Computed values

Calculations on RuPdPt6Ge4 (Pm, monoclinic) with rev-vdW-DF2 (remark: doubtful: it includes the strain energy of another functional's geometry) yield a ΔH_f of -0.3 eV per atom.